HgMnF6 [R-3]
functional: r2SCAN+U
hole mass (in the ab plane): 6.5 m_e
hole mass (along c): 5.3 m_e

Pt<sub>2</sub>Si(112) deposited on InGaSb<sub>2</sub>(100) [zincblende (110)]
functional: r2SCAN+rVV10
remark: this method failed a lab check: work of separation
work of separation: 1.61 J/m²

SnSF<sub>2</sub> [I-4]
functional: r2SCAN+rVV10
density: 4.42 g/cm³
energy above competing phases: 116 meV/atom
cohesive energy: 3.86 eV/atom

Sr<sub>2</sub>PtAs<sub>2</sub> (strontium platinum arsenide) [C2/m]
functional: r2SCAN+rVV10
elastic constant (C11): 104 GPa
elastic constant (C12): 35.3 GPa
elastic constant (C13): 43.5 GPa
elastic constant (C22): 119 GPa
elastic constant (C23): 41.5 GPa
elastic constant (C33): 92.9 GPa

C14H22Cd2N6O12 [P-1]
functional: r2SCAN+rVV10
mean Bader charge (Cd): 1.40 e
mean Bader charge (C): 0.56 e
mean Bader charge (O): -0.92 e
mean Bader charge (N): -0.60 e
mean Bader charge (H): 0.18 e

K<sub>4</sub>RuO<sub>4</sub> (potassium ruthenium oxide) [I4/m]
functional: r2SCAN
nearest neighbours (Ru–O): 1.90 Å
nearest neighbours (K–O): 2.56 Å

Sc<sub>2</sub>Mn<sub>5</sub>B<sub>4</sub> (scandium manganese boride) [Fmmm]
functional: r2SCAN
nearest neighbours (Mn–B): 2.00 Å
nearest neighbours (Sc–B): 2.68 Å

VNi<sub>9</sub>Si<sub>2</sub> (vanadium nickel silicide) [P4/mmm]
functional: r2SCAN+SOC
orbital moments (spins along c, V): -0.005 μB
orbital moments (spins along a, V): -0.002 μB

Si3C2Ge [I-4m2], -3% biaxial strain in the (100) plane
functional: GFN1-xTB (tight binding)
density of states within about 0.2 eV of the Fermi level: 0.106 states/eV per atom

Yb<sub>2</sub>AlSi<sub>2</sub> (ytterbium aluminum silicide) [P4/mbm]
functional: r2SCAN
bulk modulus: 76 GPa

BaNiZnAs<sub>2</sub> (barium nickel zinc arsenide) [I-4m2], (100) surface plane, d<sub>slab</sub> = 4.1 Å
functional: PBEsol
mean distance to the nearest neighbour: 2.532 Å
distance between the film's outermost nuclei: 4.868 Å
shortest distance between two atoms: 2.299 Å

GaLi<sub>2</sub>BSe<sub>4</sub> [I-4], keeping the Li<sub>2</sub>GaBS<sub>4</sub> lattice
functional: PBEsol
lowest optical phonon at the zone centre (negative if imaginary): 56.66 cm⁻¹
mean electronic relative permittivity: 6.571
long-wavelength refractive index (mean over directions): 2.563
birefringence (extraordinary less ordinary index): 0.019

C<sub>2</sub>H<sub>3</sub>BF<sub>4</sub>LiN [P2<sub>1</sub>/c]
functional: r2SCAN+rVV10
gap slope with pressure: -41.8 meV/GPa
calculated gap slope with log volume: 0.52 eV
calculated least direct gap slope with log volume: 0.64 eV
hydrostatic bulk modulus: 12.4 GPa

RbTcP<sub>2</sub>O<sub>8</sub> [C2/m]
functional: r2SCAN
net magnetic moment: 0.17 μB/atom

orthorhombic inverse perovskite Sr<sub>3</sub>SiO, Y<sub>Sr</sub>
functional: a hydrogen-like model (on r2SCAN+rVV10's band mass)
remark: a hydrogen-like estimate
defect's donor level by HSE06, below the conduction-band bottom: 0.00 eV
defect's deepest level by HSE06, from the nearer band edge: 0.00 eV

NaLi<sub>2</sub>AlF<sub>6</sub> (sodium lithium aluminum fluoride) [R3]
functional: r2SCAN
nearest neighbours (Al–F): 1.81 Å
nearest neighbours (Li–F): 1.88 Å
nearest neighbours (Na–F): 2.18 Å

YOCl (yttrium oxychloride) [R-3m]
functional: r2SCAN+rVV10
exfoliation energy: 13.0 meV/Å²
exfoliation energy: 27 meV/atom
layer ionisation energy: 8.32 eV
layer electron affinity: 3.47 eV

PtSi<sub>3</sub>As<sub>2</sub> [P1], p-type carriers
functional: r2SCAN+SOC
remark: The undoped crystal's own electrons and holes change the coefficient by 10 μV/K or more up to 10¹⁸ per cm³ at 600 K and up to 10¹⁹ at 900 K, and the second set's often at heavier doping and lower temperature too. Those values, of which some even have their sign reversed, hang on the gap, and on giving electrons and holes the same relaxation time. r2SCAN usually makes a gap too narrow. HSE06 gives these bands a gap of 0.76 eV
Seebeck coefficient at 600 K (doping 1e+18 per cm³): 449 μV/K
Seebeck coefficient at 600 K (doping 1e+19 per cm³): 417 μV/K
Seebeck coefficient at 600 K (doping 1e+20 per cm³): 233 μV/K
Seebeck coefficient at 600 K (doping 1e+21 per cm³): 86 μV/K

Sr-Au-In compound SrAuIn [Pnma]
functional: r2SCAN
rms displacement along one axis at 0 K (Sr): 0.046 Å
rms displacement along one axis at 0 K (Au): 0.038 Å
rms displacement along one axis at 0 K (In): 0.042 Å

Sc<sub>4</sub>Mo<sub>2</sub>In<sub>3</sub>C<sub>3</sub> (scandium molybdenum indium carbide) [C2/c]
functional: r2SCAN
plasma frequency: 2.78 eV
rms Fermi velocity: 3.84 ×10⁵ m/s
resistivity times mean free path: 26.9 ×10⁻¹⁶ Ω m²
lowest plasma frequency: 1.22 eV
highest plasma frequency: 3.30 eV
resistivity times mean free path along best axis: 19.1 ×10⁻¹⁶ Ω m²

Pd<sub>2</sub>SnP (palladium tin phosphide) [Pnma]
functional: r2SCAN
mean Bader charge (Pd): -0.27 e
mean Bader charge (Sn): 0.61 e
mean Bader charge (P): -0.07 e

Ba2Mg6Si2Ge [Cm]
functional: PBEsol
density of states within about 0.4 eV of the Fermi level: 0.400 states/eV per atom
energy relative to the Amm2 order: 0.018 meV/atom

Mg<sub>3</sub>B<sub>7</sub>O<sub>13</sub>F [R3c]
functional: r2SCAN
remark: signs depend on the cell's orientation
ions' part of the Pockels coefficient (r33): 0.67 pm/V
ions' part of the Pockels coefficient (r51): 0.03 pm/V
ions' part of the Pockels coefficient (r22): -0.09 pm/V
ions' part of the Pockels coefficient (r13): 0.21 pm/V

AuSc<sub>4</sub>GeC [Cmcm]
functional: r2SCAN
field gradient Vzz (Ge): -2.65 ×10²¹ V/m²
field gradient's asymmetry (Ge): 0.30
quadrupole coupling size (Ge): 12.6 MHz
highest NQR line (Ge): 2.08 MHz
field gradient Vzz (C): 0.49 ×10²¹ V/m²
field gradient's asymmetry (C): 0.08